Formula, Space group, Functional, Result
SrCa3Te4, Cmmm, DFT-PBEsol, volume of the unit cell (16 atoms) 518.0 Å³
CoCuTi2, Imm2, MACE-MPA-0 (machine-learned potential), volume of the unit cell (8 atoms) 111.0 Å³; volume per atom 13.87 Å³